orthorhombic P₃N₃F₆ (Pnma, no. 62) | r2SCAN+rVV10 | total magnetization: 0.00 μB per formula unit
orthorhombic ScCoNiF₇ (Pna2₁, no. 33) | r2SCAN+U | total magnetization: 0.00 μB per formula unit
orthorhombic Ni₄SmSi (Cmmm, no. 65) | DFT (r2SCAN) (remark: 4f moments left out) | total magnetization: 0.00 μB per formula unit
Li2CaMgF6 (Iba2) | DFT (r2SCAN) | total magnetization: 0.00 μB per formula unit
monoclinic Ti₃LiO₆ (Cm, no. 8) | MS-B86bl | total magnetization: 1.0 μB per formula unit
tetragonal Ni₃Fe₃Mn₂ (P4mm, no. 99) | HSE03 (remark: another spin order may be lower) | total magnetization: 19.24 μB per formula unit
trigonal PtFeSe₂ (P-3m1, no. 164) | DFT-PBE (remark: another spin order may be lower) | total magnetization: 2.82 μB per formula unit
NaHoTi2O6 (P21/m) | DFT (r2SCAN) (remark: 4f moments left out) | total magnetization: 0.00 μB per formula unit